GGA-PBEsol predicts that BaCoSiO4 (space group Cc) has a density of 4.67 g/cm³.